compound, symmetry, method, valence-band separation Ev1 − Ev2 [eV]
Ca2PCl, C2/c, r²SCAN+rVV10, 0.12
zinc-blende beryllium selenide, -, r²SCAN, 0.00
K5ReO6, C2/m, r²SCAN, 0.00
BiRhF6, R-3, r²SCAN, 0.11
indium zinc sulfide (ZnIn2S4), P63mc, r²SCAN+rVV10, 0.00
ZnC4O4·2H2O, C2/c, r²SCAN, 0.03
double perovskite barium erbium niobate, -, r²SCAN, 0.00
KNa2Sn2Br7, Imm2, r²SCAN+rVV10, 0.41
lutetium oxide bromide (LuOBr), R-3m, r²SCAN+rVV10, 0.00
K2IF7, C2/c, r²SCAN, 0.00
C4H4N8O2, P21/c, r²SCAN+rVV10, 0.00
rubidium hexabromostannate(IV) (Rb2SnBr6), I4/m, r²SCAN+rVV10, 0.00